First-principles data

HISS gives Cu2Cr3TaS8 [R-3m] (moments aligned in the same direction) a magnetization M of 0.64 μ_B/atom.
r2SCAN meta-GGA predicts that ZrPt9Al2 [P4/mmm] has a ΔE_f of -0.86 eV/atom.
PBEsol+DMFT gives Ti2CoPd2Si4 [P-3m1] (ε_[11-20] = +1.6%, uniaxial) a maximum PM-phase persistent d-shell moment of 0.191 μ_B, a maximum equal-time d-shell moment of 1.629 μ_B and a quasiparticle mass renormalization of 1.159.
optB88-vdW predicts that LaIrSbO6 [P312] has a magnetization M of 0.11 μ_B/atom.
r2SCAN with HSE06 band edges gives interstitial O in MgNb2O6 [Pbcn] (in the growth that favours it most) a defect formation energy ΔH_D,q (q = +1, E_F = E_V) of 1.20 eV, a defect formation energy ΔH_D,q (q = 0, E_F = E_V) of 2.71 eV, a defect formation energy ΔH_D,q (q = -1, E_F = E_V) of 6.25 eV and a defect formation energy ΔH_D,q (q = -2, E_F = E_V) of 8.55 eV.
HSE06 hybrid DFT gives HgGa2O4 [Fd-3m] a calculated bandgap of 2.16 eV.
r2SCAN+U+rVV10 on a learned potential's paths gives V_Na migration in Cs2NaCoCl6 [Immm] (ion charge: 1, path: the easiest) an activation energy for migration of 1.26 eV.
SG4 gives Zr2Cu2GaAl [P-6m2] a ΔE_f of -0.43 eV/atom.
r2SCAN+rVV10 shifted to the HSE06 gap predicts that Zn2PaI8 [C2/m] has a refractive index n_b at 589 nm of 1.85, a refractive index at 589 nm nearly normal to the ab plane of 1.88 and a n (λ = 589 nm, E at 3° to a) of 1.91.
r2SCAN+rVV10 predicts that K2MnPo2 [Ibam] has an electron DOS effective mass of 0.29 m0, a CB effective density of states at 300 K of 3.8e+18 cm^-3, an energy distance to the next-lowest conduction band with the same spin orientation of 0.50 eV, a hole effective mass of 4.0 m0, a DOS effective mass m*_DOS (holes) of 6.2 m0 and an effective density of states in the valence band at 300 K of 3.9e+20 cm^-3.
r2SCAN meta-GGA predicts that Zn2SiO4 [R-3] has a specific heat (300 K) of 0.553 J g⁻¹ K⁻¹.
r2SCAN meta-GGA gives the 99Ru Mössbauer spectrum of Ce2Ru2Sn [Cmmm] a ruthenium isomer shift referenced to metallic ruthenium of -0.05 mm/s, an electric quadrupole interaction parameter eQV_zz for ruthenium of -1.36 mm/s, a Ru-site V_zz of -17.6 ×10²¹ V/m² and a Ru quadrupolar asymmetry parameter η_Q of 0.28.